With PBE, we obtain for Ta₂CuAl (space group P4/mmm, #123) a unit cell volume (Z = 1) of 63.93 Å³.

Calculations on CuAlBr4 (space group P-42c) with r2SCAN yield a unit cell volume of 352.2 Å³ and a number of atoms in the cell of 12.

With r²SCAN+rVV10, we obtain for W2CuAl5 (space group P-4m2) a unit cell volume of 114.6 Å³ and a number of formula units Z of 1.

With PBEsol, we obtain for Al3PAsSb (space group P3m1) a unit cell volume of 144.3 Å³ and a number of atoms in the cell of 6.

Calculations on LaIn₃S₆ (space group P2₁/m, #11) with HSE06 yield a unit cell volume (Z = 2) of 449.4 Å³ and a volume per atom of 22.47 Å³.

Calculations on Mn₆Fe₆Co₂Ni (space group Cm, #8) with MACE-MPA-0 (machine-learned potential) yield a unit cell volume (Z = 2) of 324.9 Å³ and a volume per atom of 10.83 Å³.

With LDA, we obtain for α-CF₄ a unit cell volume (Z = 4) of 220.1 Å³.

Calculations on LaCuAl (space group P6̄m2, #187) with rSCAN yield a unit cell volume (3 atoms) of 68.47 Å³ and a volume per atom of 22.82 Å³.

With PBEsol, we obtain for In₃Al₂Ga₂SbAs₆ (space group Cm, #8) a unit cell volume (28 atoms) of 719.8 Å³ and a volume per atom of 25.71 Å³.

With r2SCAN, we obtain for BaHgF₆ (space group R3̄m, #166) a unit cell volume (hexagonal axes) of 373.2 Å³ and a number of formula units Z of 3.

With PET-OMat-S (machine-learned potential), we obtain for Ta₇W (space group C2/m, #12) a unit cell volume of 287.6 Å³, a number of formula units Z of 2 and a volume per atom of 17.97 Å³.

With r²SCAN+rVV10, we obtain for Rb₂BaNb₂O₇ (space group I4/mmm, #139) a unit cell volume (24 atoms) of 366.2 Å³ and a volume per atom of 15.26 Å³.

Calculations on Hf₆NiGe₂ (space group P6̄2m, #189) with PET-OMat-S (machine-learned potential) yield a unit cell volume of 172.0 Å³ and a number of formula units Z of 1.

With PBE, we obtain for ErZr2V3Si6 (space group Immm) a unit cell volume (48 atoms) of 771.8 Å³.

With PET-MAD-S 1.6 (machine-learned potential), we obtain for TaNb5Sb6 (space group Cm) a unit cell volume (Z = 2) of 513.1 Å³.

With r2SCAN, we obtain for Ge₂SiN₄ (space group P2₁/m, #11) a unit cell volume (14 atoms) of 163.9 Å³.